DFT results

Q: What does DFT (r2SCAN) give for Y₂Zn₅Al (Cmcm, orthorhombic)?
A: The L* value is 77, the color coordinate a* is 1, the CIE 1976 b* coordinate is 5 and the chroma C* is 5.

Task: estimate the DFT (r2SCAN) result for ZrRu₃Ga₂ (P4/mmm, tetragonal).
Answer: L* value 73, color coordinate a* 1, CIE 1976 b* coordinate -4 and chroma C* 4

Task: estimate the DFT (r2SCAN) result for Zr₁₀Si₇ (P3̄1m, trigonal).
Answer: L* value 74, color coordinate a* 0.00, CIE 1976 b* coordinate 2 and chroma C* 2

Task: estimate the DFT (r2SCAN) result for Ti4GeSi3 (P21/m).
Answer: L* value 75, color coordinate a* 1, CIE 1976 b* coordinate 5 and chroma C* 5